DFT results

YNiSi3 in Cmcm by r²SCAN => total spin moment per formula unit 0.00 μB